DFT results

orthorhombic NiGe₂P₃ [Imm2] by r²SCAN → volume of the conventional unit cell 220.7 Å³, number of formula units Z 2
rhombohedral MgScCuAg₃ [R3m] by r2SCAN-L → cell volume V (hexagonal axes, 18 atoms) 327.3 Å³
SrMgAg2Sn2 [P-3m1] by r²SCAN → conventional cell volume (6 atoms) 148.0 Å³
rhombohedral CaNd₆Sc₇Te₁₄ [R-3] by r²SCAN → cell volume V (hexagonal axes, 84 atoms) 2412 Å³
rhombohedral BaSrPtZn [R3m] by vdW-DF-cx → unit cell volume (hexagonal axes) 405.1 Å³, number of atoms in the cell 12
orthorhombic Cu₂SiSeTe₂ [Cmc2₁] by PBEsol → unit cell volume (Z = 4) 567.5 Å³, volume per atom 23.65 Å³
hexagonal TiCo₃Si₂ [P6/mmm] by r²SCAN → unit-cell volume (Z = 1) 72.12 Å³
Hf5Co4Pd [P4/mmm] by PET-OMat-S (machine-learned potential) → unit cell volume (Z = 1) 162.2 Å³
trigonal Ti₂V₃MoN₆ [P3m1] by MACE-MPA-0 (machine-learned potential) → volume of the conventional unit cell (12 atoms) 111.2 Å³
B2 TiCu [Pm-3m] by EAM (force field) → conventional cell volume 29.38 Å³, number of formula units Z 1
orthorhombic MgSe [Cmcm] by r2SCAN+rVV10 → unit cell volume 352.8 Å³, number of formula units Z 8
Au2InAsSe4 [I-4] by PET-OMat-S (machine-learned potential) → unit cell volume (Z = 2) 455.2 Å³, volume per atom 28.45 Å³
Pb6SnSe7 [I4/mmm] by PBEsol → unit cell volume 787.2 Å³, number of formula units Z 2, volume per atom 28.11 Å³
zinc-blende SiGe by PET-OMAD-S (machine-learned potential) → unit cell volume (8 atoms) 169.6 Å³
B2 TiFe by PBEsol → conventional cell volume (2 atoms) 24.70 Å³, volume per atom 12.35 Å³
C14 SrMg2 [P63/mmc] by PBE → volume of the unit cell 376.2 Å³, number of atoms in the cell 12, volume per atom 31.35 Å³
tetragonal CsNdIr₄Si₄ [P4/mmm] by r²SCAN → cell volume (10 atoms) 207.9 Å³
hexagonal Na₇(CO₃)₂F₃ [P-6] by r²SCAN → cell volume V (18 atoms) 221.0 Å³
tetragonal V₅Ge₃ [I4/mcm] by r2SCAN+D4 → unit cell volume 439.0 Å³, number of formula units Z 4
rhombohedral LaRhF₆ [R-3] by SevenNet-0 (machine-learned potential) → cell volume V (hexagonal axes) 404.5 Å³, number of formula units Z 3
orthorhombic SrCa₂MgO₄ [Cmmm] by MACE-MPA-0 (machine-learned potential) → unit cell volume 221.3 Å³, number of atoms in the cell 16
tetragonal Mn₂FeCl₆ [P4₂/mnm] by PBE+U → volume of the unit cell 420.3 Å³, number of atoms in the cell 18, volume per atom 23.35 Å³
Ba2Bi2O5 [Pnma] by MACE-MPA-0 (machine-learned potential) → cell volume V 828.0 Å³, number of formula units Z 4
orthorhombic SrBF₅ [Amm2] by r²SCAN → unit cell volume 171.2 Å³, number of formula units Z 2